Formula	Space group	System	Theory	Remark	Magnetic moment [Bohr magnetons per atom]
TiBiTe2	P-6m2	-	hybrid DFT (HSE06)	-	0.23
ZnScO2	Pc	-	DFT (r2SCAN)	-	0.00
BaSr2As	R3m	-	r2SCAN+rVV10	-	0.00
Ba7LaCo3FeMo4O24	R3m	-	DFT (r2SCAN)	-	0.30
CrFeIr2	Pmmm	+1% biaxial strain in the (001) plane	hybrid DFT (HSE06)	doubtful: the run may have ended in a false, metastable or unconverged electronic or spin state	0.97
tI32-BaGe3	-	-	r2SCAN+rVV10	-	0.00
TbPdAl5	P4/mmm	-	DFT (r2SCAN)	-	0.85
ScHfV2O6	P1	-	r2SCAN+U	-	0.00
BaInO3	Pm-3m	-	DFT (r2SCAN)	-	0.20
La4CoN	C2/m	-	r2SCAN+rVV10	-	0.07
Mn3HgTe4	P1	+1.5% uniaxial strain along [010]	r2SCAN+rVV10	-	0.00
Mn7InN2	P4/mmm	-	DFT (r2SCAN)	-	0.26
LuBi2O4Br	P4/mmm	-	r2SCAN+rVV10	-	0.00
Fe4Pd4Pt5	I4/m	-	DFT (r2SCAN)	-	1.31
SrPb3S4	Pm-3m	-	hybrid DFT (HSE06)	-	0.00
β-PbF2	-	-	r2SCAN+rVV10	-	0.00
ZrTaO4	I41md	-	DFT (r2SCAN)	-	0.00
Sr3Al5P	Imm2	-	DFT (r2SCAN)	-	0.00
Ce2CN2O2	P-3m1	on the lattice of Yb2CN2O2	TASK	-	0.29
TiV5Mn6	Cmmm	-	DFT (r2SCAN)	-	0.17
VTi2Se6	R-3	on the lattice of SnTi2Se6	DFT (LDA)	-	0.14
Ni5Ag4	I4/mmm	on the lattice of Pd5Ag4	DFT (r2SCAN)	-	0.39
PuHCl3	P-1	-	r2SCAN+rVV10	-	1.00
GaV2O6	P42nm	-	r2SCAN+U	-	0.00